| Crystal | Space group | System | Functional | Result |
|---|---|---|---|---|
| Y₁₁Lu₅O₂₄ | P1, No. 1 | - | HSE06 | calculated VBM–CBM gap 5.6 eV |
| HoOH | F4̄3m, No. 216 | N substitutional on O (NO), 12.5% N | PBEsol | unit cell dimension a 5.201 Å; average distance from the dopant site to its 4 nearest neighbors 2.228 Å; volume change per atom -0.701 % |